Computed values

Q: What does HSE06 give for NaMnSi2O6 in #15?
A: The theoretical lowest direct bandgap is 2.95 eV.

Q: What does r2SCAN+U+rVV10 give for CdNiCl4 in #12?
A: The theoretical lowest direct bandgap is 3.44 eV.